Calculated properties

* bismuth zinc oxyborate (Bi₂ZnB₂O₇) in Pba2: revPBE+D3 G (polycrystalline average) 45.2 GPa, Young's modulus (isotropic average) 118 GPa, polycrystalline Poisson's ratio ν 0.307, c11 166 GPa, c12 69.2 GPa, c13 69.5 GPa
* Fe₄ZrSc₂Ge₄ in Immm: r2SCAN Sc 3d PDOS at EF (states/eV/Sc atom) 0.51, Zr 4d PDOS at EF (states/eV/Zr atom) 0.55, Fe 3d PDOS at EF (states/eV/Fe atom) 0.72, Ge 4s PDOS at EF (states/eV/Ge atom) 0.008, Ge 4p PDOS at EF (states/eV/Ge atom) 0.10
* P₀.₇Hf₀.₃O₂.₃₅ on GaN: r2SCAN (remark: a learned potential made the glass) volumetric mass density of the gate dielectric 3.31 g/cm³, optical dielectric constant of the insulator 2.28
* SrAs₂O₆ in P6₃/mcm: r2SCAN rms atomic displacement of strontium per Cartesian direction at 0 K 0.039 Å, rms atomic displacement of arsenic per Cartesian direction at 0 K 0.033 Å, rms atomic displacement of oxygen per Cartesian direction at 0 K 0.052 Å
* amorphous Ta57Ti43 oxide: r²SCAN+rVV10 (remark: a learned potential made the glass) harmonic specific heat at 100 K 0.152 J/(g K), harmonic specific heat at 150 K 0.230 J/(g K), harmonic specific heat at 200 K 0.292 J/(g K), harmonic specific heat at 250 K 0.339 J/(g K), harmonic specific heat at 300 K 0.374 J/(g K), harmonic specific heat at 400 K 0.420 J/(g K)
* MnP-type nickel monosilicide: r2SCAN net transport spin polarization along the majority-spin direction 0.00 %, smallest principal plasma frequency 5.06 eV, max. eigenvalue of the ωp tensor 5.71 eV, resistivity–mean free path product 12.9 10⁻¹⁶ Ω m², resistivity times electron mean free path along the axis where the product is smallest 10.9 10⁻¹⁶ Ω m², ρλ figure of merit along the least favorable axis 15.2 10⁻¹⁶ Ω m²
* Ga₆Hf₁₀C in P3̄1m: r2SCAN 11 component of the elastic stiffness tensor in Voigt notation 266 GPa, 12 component of the elastic stiffness tensor in Voigt notation 91.4 GPa, 13 component of the elastic stiffness tensor in Voigt notation 72.7 GPa, 33 component of the elastic stiffness tensor in Voigt notation 213 GPa, 44 component of the elastic stiffness tensor in Voigt notation 82.1 GPa, 15 component of the elastic stiffness tensor in Voigt notation 13.8 GPa
* C₁₁H₁₃CuN₅O₄ in P1̄: r²SCAN+rVV10 E_above_hull 170 meV atom⁻¹, cohesive energy 4.87 eV per atom, mass density 1.84 g/cm³
* CH4N2Se in P21212, at 3 GPa: LDA computed energy gap 2.08 eV
* SrBiFeTiO6 in R3: r²SCAN+U Pugh's ratio B/G 1.86, longitudinal wave speed cL 5.61 km s⁻¹, transverse elastic wave velocity vt 3.14 km s⁻¹, mean sound velocity vm 3.50 km s⁻¹, T_Debye 450 K, κph,min 1.2 W/mK
* Ni₄PtPdFe₂B₄ in Amm2: optB88-vdW (remark: doubtful: it includes the strain energy of another functional's geometry) E_f -0.11 eV per atom
* BiAlPt₂Zr₂ in I4̄2d: r2SCAN me* (DOS) 0.89 m_0, NC (300 K) 2.1e+19 cm⁻³, E_CB2 − E_CB1 0.06 eV, mh 1.8 m_0, density-of-states mass md* for holes 5.4 m_0, effective density of states for holes at T = 300 K 3.1e+20 cm⁻³